crystal & symmetry & method & result \\
\hline
BiAl3O6 & R3 & DFT (LDA) & volume of the unit cell (hexagonal axes) 293.1 Å³; number of atoms in the cell 30 \\
Li4Te3S & P1 & DFT-PBEsol & cell volume 193.2 Å³; number of formula units Z 1 \\